r2SCAN+rVV10 predicts that rhombohedral bismuth selenide (R-3m, rhombohedral) has a lowest optical phonon frequency at Γ of 40 1/cm, a highest zone-centre vibrational frequency including the LO shift of 183 1/cm and a mean infrared-active phonon frequency of 78 1/cm.